* Y6RuRh5 in Cmmm, (100) surface, ending in Y6RuRh5 over Y6RuRh5: DFT (r2SCAN) outer atoms move out from slab middle (Y) 0.06 Å, outer atoms move out from slab middle (Ru) -0.20 Å, outer atoms move out from slab middle (Rh) -0.21 Å